Simulation summary

## MgO6V3 in P1, no. 1
r²SCAN+U and HSE06 results
largest squared electromechanical coupling factor for thickness-shear vibration: 17.5 %
max. e31,f (clamped film): 1.39 C m⁻²
maximum piezoelectric energy-harvesting figure of merit (FOM): 16.5 GPa

## AgTe2Y in P-421m, no. 113
r²SCAN+rVV10 and r²SCAN results
largest squared electromechanical coupling factor for thickness-shear vibration: 2.1 %
max. e31,f (clamped film): 0.55 C m⁻²
maximum piezoelectric energy-harvesting figure of merit (FOM): 2.1 GPa

## Nb2O11Sr6 in P1, no. 1
r²SCAN results
largest squared electromechanical coupling factor for thickness-shear vibration: 0.5 %
max. e31,f (clamped film): 0.23 C m⁻²
maximum piezoelectric energy-harvesting figure of merit (FOM): 0.34 GPa

## Bi4Ti3O12 in Pc
r²SCAN results
largest squared electromechanical coupling factor for thickness-shear vibration: 35.2 %
max. e31,f (clamped film): 3.90 C m⁻²
maximum piezoelectric energy-harvesting figure of merit (FOM): 20.7 GPa

## O7Si2SrZr in C2, no. 5
r²SCAN results
largest squared electromechanical coupling factor for thickness-shear vibration: 5.9 %
max. e31,f (clamped film): 1.09 C m⁻²
maximum piezoelectric energy-harvesting figure of merit (FOM): 9.3 GPa

## AsCoO4 in I41md, no. 109
r²SCAN+U results
largest squared electromechanical coupling factor for thickness-shear vibration: 0.6 %
max. e31,f (clamped film): 0.40 C m⁻²
maximum piezoelectric energy-harvesting figure of merit (FOM): 1.3 GPa

## O9S2Sb2 in P41212, no. 92
r²SCAN results
largest squared electromechanical coupling factor for thickness-shear vibration: 0.9 %
max. e31,f (clamped film): 0.29 C m⁻²
maximum piezoelectric energy-harvesting figure of merit (FOM): 0.36 GPa

## half-Heusler LiSbZn
r²SCAN results
largest squared electromechanical coupling factor for thickness-shear vibration: 7.5 %
max. e31,f (clamped film): 0.70 C m⁻²
maximum piezoelectric energy-harvesting figure of merit (FOM): 3.0 GPa